r2SCAN+rVV10 gives TlSn2SbO8 in Immm a density of 7.70 g/cm³ and a cohesive energy of 4.49 eV/atom.